compound; space group; system; experimental value; method; remark; result
Nb5Se2; #139; -; -; PBEsol+DMFT; -; electronic specific-heat coefficient γ 15.421 mJ/(mol K²)
Ni3MnSe6; #146; -; -; DFT (r2SCAN); -; "hull distance 81 meV/atom; E_coh per atom 3.62 eV per atom; density of states at the Fermi level 0.37 per eV per atom; band-structure Sommerfeld coefficient γ_band 8.8 mJ/(mol K²); ρ 6.43 g/cm^3"
Y6Ag5Zn; #65; -; -; DFT (r2SCAN); -; "hull distance 2 meV/atom; E_coh per atom 3.71 eV per atom; density of states at the Fermi level 0.54 per eV per atom; band-structure Sommerfeld coefficient γ_band 15.2 mJ/(mol K²); ρ 6.66 g/cm^3"
K3Na2IrO6; #12; -; -; DFT (r2SCAN); -; "hull distance 11 meV/atom; E_coh per atom 3.78 eV per atom; density of states at the Fermi level 0.55 per eV per atom; band-structure Sommerfeld coefficient γ_band 15.5 mJ/(mol K²); ρ 4.38 g/cm^3; formation enthalpy with spin-orbit coupling -1.385 eV per atom"
CoRh4Zn2Sn; #123; -; -; DFT (r2SCAN); -; "hull distance 53 meV/atom; E_coh per atom 4.45 eV per atom; density of states at the Fermi level 0.27 per eV per atom; band-structure Sommerfeld coefficient γ_band 5.12 mJ/(mol K²); ρ 10.68 g/cm^3; formation enthalpy with spin-orbit coupling -0.357 eV per atom"
Rb; I41/amd; -; "Rb (Im-3m): cohesive energy 82 kJ/mol, or 0.85 eV per atom (sublimation energy), Sommerfeld coefficient 2.41 mJ/(mol K²) (low-temperature calorimetry); Rb (bc cubic, Im-3m): density 1.53 g/cm³ (293 K)"; DFT (r2SCAN); -; "hull distance 61 meV/atom; E_coh per atom 0.69 eV per atom; density of states at the Fermi level 0.88 per eV per atom; band-structure Sommerfeld coefficient γ_band 2.08 mJ/(mol K²); ρ 1.46 g/cm^3"
CeTh2PuS4; #10; -; -; DFT (r2SCAN); -; "E_coh per atom 6.01 eV per atom; density of states at the Fermi level 0.57 per eV per atom; band-structure Sommerfeld coefficient γ_band 10.80 mJ/(mol K²); ρ 8.69 g/cm^3; formation enthalpy with spin-orbit coupling -2.120 eV per atom"
Ta4Ir5Al; #47; -; -; DFT (r2SCAN); -; "hull distance 72 meV/atom; E_coh per atom 7.78 eV per atom; density of states at the Fermi level 0.62 per eV per atom; band-structure Sommerfeld coefficient γ_band 14.6 mJ/(mol K²); ρ 18.32 g/cm^3; formation enthalpy with spin-orbit coupling -0.679 eV per atom"
Mg3NiPd2; #164; -; -; DFT (r2SCAN); -; "hull distance 40 meV/atom; E_coh per atom 3.49 eV per atom; density of states at the Fermi level 0.45 per eV per atom; band-structure Sommerfeld coefficient γ_band 6.36 mJ/(mol K²); ρ 6.32 g/cm^3"
Ba2Pd6GaSn; #12; -; -; DFT (r2SCAN); -; "hull distance 45 meV/atom; E_coh per atom 4.12 eV per atom; density of states at the Fermi level 0.35 per eV per atom; band-structure Sommerfeld coefficient γ_band 8.2 mJ/(mol K²); ρ 7.97 g/cm^3; formation enthalpy with spin-orbit coupling -0.641 eV per atom"
In–Zn–O glass (34.7 at.% In, 6.6 at.% Zn and 58.7 at.% O); -; -; -; r2SCAN+rVV10; a learned potential made the glass; "vibrational entropy at room temperature 2.75 k_B per atom; ZPVE 59.0 meV/atom"
Zr2GeN; #194; element: Ge; -; a learned potential, harmonic, at constant volume, without any electrons' part, on a structure that the potential relaxed and DFT didn't; -; lattice specific heat Cv at 298 K (harmonic phonons, ML potential) 86.0 J/(mol K)
Pt5HgP; #123; -; -; a learned potential, quasi-harmonic to first order, at constant pressure, on a structure that the potential relaxed and DFT didn't; -; molar heat capacity Cp at room temperature using a machine-learning force field 170.8 J/(mol K)
Lu2Co(SO4)2(TeO3)2; #2; -; -; r2SCAN+U; -; "molar heat capacity at constant volume at 50 K 80 J/(mol K); molar heat capacity at constant volume at 100 K 178 J/(mol K); molar heat capacity at constant volume at 200 K 298 J/(mol K); molar heat capacity at constant volume at 298 K 370 J/(mol K); molar heat capacity at constant volume at 600 K 464 J/(mol K); molar heat capacity at constant volume at 1000 K 500 J/(mol K)"
Ti3Fe5; #123; -; -; DFT (r2SCAN); -; "hull distance 76 meV/atom; E_coh per atom 4.82 eV per atom; density of states at the Fermi level 0.76 per eV per atom; band-structure Sommerfeld coefficient γ_band 14.40 mJ/(mol K²); ρ 6.67 g/cm^3"
GaAlAsSb; #156; -; -; DFT (r2SCAN); -; standard entropy at 298.15 K 129.60 J/(mol K)
MgZr2N; #166; -; -; DFT (r2SCAN); -; "vibrational entropy at 50 K 5.6 J/(mol K); vibrational entropy at 100 K 26.0 J/(mol K); vibrational entropy at 200 K 68.8 J/(mol K); vibrational entropy at 298 K 101.2 J/(mol K); vibrational entropy at 600 K 166.0 J/(mol K); vibrational entropy at 1000 K 215.6 J/(mol K)"
IrPd; #59; -; -; DFT (r2SCAN); -; "hull distance 81 meV/atom; E_coh per atom 5.53 eV per atom; density of states at the Fermi level 1.12 per eV per atom; band-structure Sommerfeld coefficient γ_band 5.28 mJ/(mol K²); ρ 17.1 g/cm^3; formation enthalpy with spin-orbit coupling 0.066 eV per atom"
Lu6UO12; R-3; -; -; DFT (r2SCAN); -; "molar heat capacity at constant volume at 50 K 78 J/(mol K); molar heat capacity at constant volume at 100 K 177 J/(mol K); molar heat capacity at constant volume at 200 K 312 J/(mol K); molar heat capacity at constant volume at 298 K 380 J/(mol K); molar heat capacity at constant volume at 600 K 446 J/(mol K); molar heat capacity at constant volume at 1000 K 464 J/(mol K)"
LaMn4Al8; #139; -; -; DFT (r2SCAN); -; "molar heat capacity at constant volume at 50 K 42 J/(mol K); molar heat capacity at constant volume at 100 K 148 J/(mol K); molar heat capacity at constant volume at 200 K 257 J/(mol K); molar heat capacity at constant volume at 298 K 291 J/(mol K); molar heat capacity at constant volume at 600 K 316 J/(mol K); molar heat capacity at constant volume at 1000 K 321 J/(mol K)"
Ca2Ir3InGa4; #115; -; -; DFT (r2SCAN); -; "hull distance 74 meV/atom; E_coh per atom 4.49 eV per atom; density of states at the Fermi level 0.40 per eV per atom; band-structure Sommerfeld coefficient γ_band 9.5 mJ/(mol K²); ρ 9.20 g/cm^3; formation enthalpy with spin-orbit coupling -0.548 eV per atom"
SrCa2Ga2; P4/mbm; -; -; DFT (r2SCAN); -; "hull distance 82 meV/atom; E_coh per atom 2.69 eV per atom; density of states at the Fermi level 0.60 per eV per atom; band-structure Sommerfeld coefficient γ_band 7.05 mJ/(mol K²); ρ 3.40 g/cm^3"
La2CoZnSb; #123; -; -; r2SCAN+rVV10; -; "hull distance 150 meV/atom; E_coh per atom 4.19 eV per atom; density of states at the Fermi level 0.32 per eV per atom; band-structure Sommerfeld coefficient γ_band 3.75 mJ/(mol K²); ρ 6.97 g/cm^3; formation enthalpy with spin-orbit coupling -0.600 eV per atom"
CuZr2Te4; #227; -; -; r2SCAN+rVV10; -; "hull distance 71 meV/atom; E_coh per atom 4.57 eV per atom; density of states at the Fermi level 0.54 per eV per atom; band-structure Sommerfeld coefficient γ_band 8.96 mJ/(mol K²); ρ 6.35 g/cm^3; formation enthalpy with spin-orbit coupling -0.827 eV per atom"